Computed values

With DFT-r2SCAN, we obtain for an Ir dopant on a Ti site (Ir_Ti) in TiO2 glass (site average, EF − EV = 0, elemental references: fcc Ir, omega-phase Ti) (remark: the same calculation in HSE06 failed its lab check; a learned potential made the glass) a formation energy (charge +1) of 7.37 eV, a formation energy (charge 0) of 8.77 eV, a formation energy (charge -1) of 10.52 eV, a formation energy (charge -2) of 13.41 eV and a formation energy (charge -3) of 16.21 eV.